DFT-PBE gives cubic PdCuZn2 in Fm-3m a cell volume V of 221.4 Å³ and a number of atoms in the cell of 16.
rev-vdW-DF2 predicts that orthorhombic BiSbCl8 in Pnma has a cell volume V (Z = 4) of 1184 Å³.
DFT-r2SCAN predicts that orthorhombic Y5ScZn6 in Cmmm has a cell volume V (24 atoms) of 526.3 Å³.
DFT-HSE06 gives rhombohedral Ag5Pd in R32 a cell volume V (hexagonal axes, 18 atoms) of 309.9 Å³.